We ran r2SCAN+rVV10 on CaHf4Se8 (R-3m) (remark: metallic, and in good metals electrons carry most of the heat) and found that its ratio of bulk modulus to shear modulus is 1.40, its longitudinal elastic wave velocity (v_l) is 3.52 km s⁻¹, its sound velocity v_T (shear mode) is 2.13 km s⁻¹, its average sound speed v_avg is 2.35 km s⁻¹, its Debye temperature is 239 K and its amorphous limit of the lattice thermal conductivity is 0.50 W/(m·K).
When Y8As3PS3 (R-3m) is calculated with r2SCAN (remark: metallic, and in good metals electrons carry most of the heat), the ratio of bulk modulus to shear modulus is 1.54, the longitudinal elastic wave velocity (v_l) is 5.54 km s⁻¹, the sound velocity v_T (shear mode) is 3.27 km s⁻¹, the average sound speed v_avg is 3.63 km s⁻¹, the Debye temperature is 374 K and the amorphous limit of the lattice thermal conductivity is 0.81 W/(m·K).